Computed values

At the PET-OMat-S (machine-learned potential) level, Ge3Ni2Pt4 (Amm2) shows a unit cell volume (Z = 2) of 263.1 Å³.
At the r2SCAN level, Ag4Al2CdTe8Zn (C2) shows a cell volume V of 994.8 Å³, a number of formula units Z of 2 and a volume per atom of 31.09 Å³.